With r²SCAN, we obtain for Ba2CuZn (Amm2) a CIELAB lightness of 82, a colour parameter a* of 1, a b* value of 12 and a C* (CIELAB color) of 12. With r²SCAN, we obtain for monoclinic La₂PdGa₂ (#12) a CIELAB lightness of 81, a colour parameter a* of -2, a b* value of 1 and a C* (CIELAB color) of 3. Calculations on trigonal Ti₆ON (#163) with r²SCAN yield a CIELAB lightness of 77, a colour parameter a* of 2, a b* value of 1 and a C* (CIELAB color) of 2. With r²SCAN, we obtain for Ca2Ag2Sn (C2/c) a CIELAB lightness of 82, a colour parameter a* of 0.00, a b* value of 2 and a C* (CIELAB color) of 2. Calculations on Sc8Ge3PS4 (R-3m) with r²SCAN yield a CIELAB lightness of 71, a colour parameter a* of 0.00, a b* value of 5 and a C* (CIELAB color) of 5. With r²SCAN, we obtain for trigonal LaMgPt₂Si₂ (#164) a CIELAB lightness of 71, a colour parameter a* of 1, a b* value of 2 and a C* (CIELAB color) of 2. Calculations on Ba2Au4Ge5 (Fmmm) with r²SCAN yield a CIELAB lightness of 80, a colour parameter a* of 4, a b* value of 8 and a C* (CIELAB color) of 8. Calculations on monoclinic Sc₅Se₇ (#12) with r²SCAN yield a CIELAB lightness of 63, a colour parameter a* of -3, a b* value of -8 and a C* (CIELAB color) of 9. Calculations on tetragonal BaSr₃Zn₄ (#123) with r²SCAN yield a CIELAB lightness of 83, a colour parameter a* of 0.00, a b* value of 0.00 and a C* (CIELAB color) of 0.00. With r²SCAN, we obtain for UPtSn (F-43m) a CIELAB lightness of 72, a colour parameter a* of 4, a b* value of 8 and a C* (CIELAB color) of 9. Calculations on CaIrSi2 (Cmcm) with r²SCAN yield a CIELAB lightness of 71, a colour parameter a* of 6, a b* value of 3 and a C* (CIELAB color) of 7. Calculations on trigonal La₂Pd₁₂P₇ (#147) with r²SCAN yield a CIELAB lightness of 73, a colour parameter a* of 4, a b* value of 6 and a C* (CIELAB color) of 7. With r²SCAN, we obtain for monoclinic Ti₆Co₂N (#14) a CIELAB lightness of 78, a colour parameter a* of 0.00, a b* value of -1 and a C* (CIELAB color) of 2. With r²SCAN, we obtain for Zr2AuSb3 (P-4m2) a CIELAB lightness of 72, a colour parameter a* of 5, a b* value of -2 and a C* (CIELAB color) of 5. With r2SCAN+rVV10, we obtain for Y6BTe5 (C2/m) a CIELAB lightness of 56, a colour parameter a* of 8, a b* value of -4 and a C* (CIELAB color) of 8. Calculations on orthorhombic Ti₅Ta₂Nb (#42) with r²SCAN yield a CIELAB lightness of 78, a colour parameter a* of 1, a b* value of -1 and a C* (CIELAB color) of 1. Calculations on CaRh2GaSi (P4/nmm) with r²SCAN yield a CIELAB lightness of 80, a colour parameter a* of 2, a b* value of 5 and a C* (CIELAB color) of 6. With r²SCAN, we obtain for orthorhombic Mg₂ZrIr₃ (#65) a CIELAB lightness of 78, a colour parameter a* of 1, a b* value of 7 and a C* (CIELAB color) of 7. With r²SCAN, we obtain for Ta3Nb4Ni6 (R-3m) a CIELAB lightness of 81, a colour parameter a* of 0.00, a b* value of 0.00 and a C* (CIELAB color) of 0.00. Calculations on orthorhombic Ni₅Al₃ (#55) with r²SCAN yield a CIELAB lightness of 81, a colour parameter a* of -1, a b* value of 10 and a C* (CIELAB color) of 10. Calculations on orthorhombic SrCaPd₂ (#38) with r²SCAN yield a CIELAB lightness of 75, a colour parameter a* of 2, a b* value of 5 and a C* (CIELAB color) of 5. With r²SCAN, we obtain for orthorhombic Pd₃PtGa (#62) a CIELAB lightness of 83, a colour parameter a* of 0.00, a b* value of 5 and a C* (CIELAB color) of 5. With r²SCAN, we obtain for cubic Mg₈Pt₄B (#227) a CIELAB lightness of 84, a colour parameter a* of -2, a b* value of 3 and a C* (CIELAB color) of 3. Calculations on tetragonal YPt₇Si₂ (#139) with r²SCAN yield a CIELAB lightness of 78, a colour parameter a* of 3, a b* value of 0.00 and a C* (CIELAB color) of 3. With r²SCAN, we obtain for trigonal TaV₃Ga₂C₂ (#156) a CIELAB lightness of 75, a colour parameter a* of -1, a b* value of -2 and a C* (CIELAB color) of 2. With r²SCAN, we obtain for hexagonal ZrAu₂ (#191) a CIELAB lightness of 82, a colour parameter a* of -4, a b* value of 4 and a C* (CIELAB color) of 6. With r²SCAN, we obtain for tetragonal Sc₅MgGa₄ (#123) a CIELAB lightness of 81, a colour parameter a* of -1, a b* value of 2 and a C* (CIELAB color) of 2. Calculations on rhombohedral Sr₃Pt₇Al₂ (#166) with r²SCAN yield a CIELAB lightness of 81, a colour parameter a* of -3, a b* value of 2 and a C* (CIELAB color) of 4. Calculations on cubic Mg₃GaN (#221) with r²SCAN yield a CIELAB lightness of 82, a colour parameter a* of 8, a b* value of 30 and a C* (CIELAB color) of 31. Calculations on trigonal Y₂Au₆In (#164) with r²SCAN yield a CIELAB lightness of 86, a colour parameter a* of -4, a b* value of 9 and a C* (CIELAB color) of 10. Calculations on orthorhombic BaNi₂In₅ (#71) with r²SCAN yield a CIELAB lightness of 77, a colour parameter a* of 3, a b* value of -4 and a C* (CIELAB color) of 5. Calculations on cubic DyCu₃Mn₄O₁₂ (#204) with r2SCAN+U yield a CIELAB lightness of 55, a colour parameter a* of 4, a b* value of -8 and a C* (CIELAB color) of 9.